Calculated properties

Formula & Space group & Case & Theory & Surface energy [J/m²] \\
\hline
Ba2Cu2ThS5 & C2/m & (001) surface, ending in half a plane of S over BaS & DFT-r2SCAN & 0.8 \\